Computed values

Calculations on tetragonal Ag2 Al1 Ga1 Te4 (I-4) with HSE yield a conventional cell volume of 493.4 Å³, a number of formula units Z of 2 and a volume per atom of 30.84 Å³. Calculations on orthorhombic La1 Rh5 Si2 (Immm) with r²SCAN yield a unit cell volume (Z = 2) of 257.0 Å³. Calculations on orthorhombic Nb1 O8 W2 (Cmmm) with CHGNet 0.3.0 (machine-learned potential) yield a unit cell volume of 269.2 Å³, a number of formula units Z of 2 and a volume per atom of 12.24 Å³. Calculations on monoclinic Ga2 N6 Sc1 Y3 (Cm) with GGA-PBEsol yield a unit cell volume of 352.1 Å³, a number of atoms in the cell of 24 and a volume per atom of 14.67 Å³.